crystal & symmetry & theory & result \\
\hline
CaLaCoFeO6 & Pc & r²SCAN+U & E_hull 19 meV atom⁻¹; density ρ 5.82 g/cm3 \\
Rb2CuI2Cl2 & Cmce & r²SCAN+rVV10 & E_hull 0.0 meV atom⁻¹; cohesive energy 3.00 eV/atom; density ρ 4.05 g/cm3; SOC-corrected formation energy -1.381 eV/atom \\
ZnMnF4 & Pnc2 & r²SCAN+U & E_hull 5 meV atom⁻¹; density ρ 4.48 g/cm3 \\
O6PbPuRh & P-31c & r²SCAN+U & E_hull 211 meV atom⁻¹; density ρ 8.18 g/cm3 \\